DFT results

crystal; space group; functional; remark; net magnetic moment [μB/formula unit]
Nb₂V₂C₃; C2/m, #12; r2SCAN; -; 0.00
Cd₃In; Pm3̄m, #221; r2SCAN; -; 0.00
Be₃OF₄; P2/m, #10; r2SCAN; -; 0.00
TiSn₂; I4/mcm, #140; r2SCAN; -; 0.00
Ca₂CrRe₂O₁₂; P2₁, #4; r2SCAN; -; 0.00
spinel cobalt chromite; -; PBE; -; 3.00
CaPbTe₂; P4/mmm, #123; r2SCAN+rVV10; -; 0.00
Ba2CuAsF2; P63/mmc; r2SCAN; -; 0.00
FeCu12In3; P4/mmm; HSE12s; "doubtful: the run may have ended in a false, metastable or unconverged electronic or spin state; another spin order may be lower"; 3.03
Rb₂Ag₂Zn; R3̄m, #166; r2SCAN; -; 0.00
LaBi₄Ni₂O₄; I4/mmm, #139; r2SCAN+rVV10; the magnetic order is undecided; 1.81
MnSnNBi; P3m1, #156; PBEsol; not the ground state; 3.86
ZnIrF₆; P3̄1c, #163; MVS; other calculations of this phase find no net moment; 1.00
LiCr₃Mn₂O₈; R3̄m, #166; r2SCAN; another spin order may be lower; 17.00
maslovite (BiPtTe); -; r2SCAN+rVV10; -; 0.00
SrMn(BO₃)₂; R3̄, #148; r2SCAN+U; -; 0.00